La4GeAs2Te in P2/m was studied in r²SCAN+rVV10, where its lightness (L*) equals 63, its CIELAB a* equals -1, its b* value equals -1 and its C*_ab equals 2. tetragonal MnCu4 in I4/m was studied in r²SCAN, where its lightness (L*) equals 79, its CIELAB a* equals 0.00, its b* value equals 1 and its C*_ab equals 1. orthorhombic Ag5GaAl2 in Immm was studied in r²SCAN, where its lightness (L*) equals 91, its CIELAB a* equals -2, its b* value equals 0.00 and its C*_ab equals 2. BaAgIn2 in R-3m was studied in r²SCAN, where its lightness (L*) equals 70, its CIELAB a* equals 7, its b* value equals -2 and its C*_ab equals 7. tetragonal Ba4ZnGa in P4/mmm was studied in r²SCAN+rVV10, where its lightness (L*) equals 79, its CIELAB a* equals -1, its b* value equals 10 and its C*_ab equals 10. YTi2Pd8 in C2/m was studied in r²SCAN, where its lightness (L*) equals 78, its CIELAB a* equals 0.00, its b* value equals 1 and its C*_ab equals 1. Within r²SCAN, Ag5Au7 in C2/m is found to have a lightness (L*) of 93, a CIELAB a* of -4, a b* value of 38 and a C*_ab of 38. orthorhombic NiRu2Al3 in Cmmm was studied in r²SCAN, where its lightness (L*) equals 73, its CIELAB a* equals 4, its b* value equals -1 and its C*_ab equals 4. CoNi4Cu in P4/mmm was studied in r²SCAN, where its lightness (L*) equals 85, its CIELAB a* equals 0.00, its b* value equals 2 and its C*_ab equals 2. V6RhAs in Pm-3 was studied in r²SCAN, where its lightness (L*) equals 85, its CIELAB a* equals 0.00, its b* value equals 4 and its C*_ab equals 4. monoclinic La2Ag2Ga in C2/m was studied in r²SCAN, where its lightness (L*) equals 80, its CIELAB a* equals 0.00, its b* value equals 6 and its C*_ab equals 6.